DFT results

monoclinic Pd-Au-Al compound Pd₃Au₂Al₄ (space group C2/m) by r²SCAN -> average partial charge on palladium by Bader partitioning -1.25 e, average partial charge on gold by Bader partitioning -1.77 e, average partial charge on aluminum by Bader partitioning 1.82 e